Computed values

Formula & Space group & Functional & Result \\
\hline
Hf2MgN6Zr3 & C2/m & r²SCAN & free-carrier plasma frequency 5.54 eV; root-mean-square Fermi velocity 7.44 ×10⁵ m/s; λ × ρ0 12.6 ×10⁻¹⁶ Ω m²; minimum plasma frequency 4.68 eV; largest principal plasma frequency 6.02 eV; resistivity × MFP along the best axis 11.0 ×10⁻¹⁶ Ω m² \\
AsAt2Ba3 & C2/m & r2SCAN+rVV10 & free-carrier plasma frequency 2.60 eV; root-mean-square Fermi velocity 4.90 ×10⁵ m/s; λ × ρ0 36.7 ×10⁻¹⁶ Ω m²; minimum plasma frequency 2.37 eV; largest principal plasma frequency 2.74 eV; resistivity × MFP along the best axis 34.1 ×10⁻¹⁶ Ω m² \\
HfMn4Nb3 & P4/mmm & r²SCAN & free-carrier plasma frequency 5.27 eV; root-mean-square Fermi velocity 6.28 ×10⁵ m/s; λ × ρ0 12.0 ×10⁻¹⁶ Ω m² \\
FeNb2V3 & P63/mmc & r²SCAN & free-carrier plasma frequency 3.31 eV; root-mean-square Fermi velocity 2.89 ×10⁵ m/s; λ × ρ0 14.3 ×10⁻¹⁶ Ω m²; minimum plasma frequency 3.03 eV; largest principal plasma frequency 3.81 eV; resistivity × MFP along the best axis 12.4 ×10⁻¹⁶ Ω m² \\